DFT results

Within r2SCAN+D3(BJ), Zr2TiTe2 (Cmcm) is found to have a volume of the unit cell (Z = 4) of 485.8 Å³. Within r2SCAN, PbAl2O(BO3)2 (R32) is found to have a unit cell volume (hexagonal axes, Z = 3) of 509.4 Å³. Cd3MgTe4 (P3m1) was studied in LDA, where its conventional cell volume equals 263.9 Å³ and its number of formula units Z equals 1. Within PET-OMat-S (machine-learned potential), Ge5PbSn2 (P3m1) is found to have a unit cell volume of 234.5 Å³ and a number of atoms in the cell of 8. HfNaSe2 (R-3m) was studied in r2SCAN+rVV10, where its unit cell volume (hexagonal axes) equals 261.0 Å³ and its number of formula units Z equals 3. LiNbO3-type ZnTiO3 (R3c) was studied in BEEF-vdW, where its cell volume V (hexagonal axes, 30 atoms) equals 322.9 Å³. C5H10CdN4O4S2 (P212121) was studied in rVV10, where its cell volume (Z = 4) equals 1144 Å³. Within r2SCAN, Ge4Ni4Sc2Zr (Immm) is found to have a unit cell volume of 327.6 Å³, a number of atoms in the cell of 22 and a volume per atom of 14.89 Å³. Within r2SCAN+U, F6FeNi (P-1) is found to have a unit cell volume of 92.96 Å³, a number of formula units Z of 1 and a volume per atom of 11.62 Å³. Within PET-MAD-S 1.6 (machine-learned potential), CoNi3Sn2Y4 (Cm) is found to have a unit cell volume (20 atoms) of 405.3 Å³ and a volume per atom of 20.26 Å³. PrRb3Tb2Te6 (C2/m) was studied in r2SCAN+rVV10, where its unit cell volume (24 atoms) equals 905.5 Å³. MoO6W (P4mm) was studied in LDA, where its cell volume V equals 107.3 Å³, its number of formula units Z equals 1 and its volume per atom equals 13.41 Å³. Within vdW-DF-cx, indium(I) selenide (P-3m1) is found to have a unit cell volume (Z = 1) of 83.04 Å³ and a volume per atom of 27.68 Å³. Within r2SCAN, Cs3O5Re (Cmcm) is found to have a volume of the unit cell (36 atoms) of 779.8 Å³. Within r2SCAN, HfN5Zr4 (I4/m) is found to have a cell volume of 239.1 Å³ and a number of atoms in the cell of 20. Within r2SCAN+D3(BJ), In4Ge4Te3S (Pm) is found to have a conventional cell volume of 358.2 Å³ and a number of formula units Z of 1.